Calculated properties

With r2SCAN, we obtain for a dilute Si impurity in NbO (#221) (remark: it replaces Nb; with a chemical potential of -0.38 eV for the replaced atom) an enthalpy of solution from the pure element of 2.36 eV.
With r2SCAN+rVV10, we obtain for C₇H₂Cl₃N (#14) a CBM effective mass of 6.20 m_0.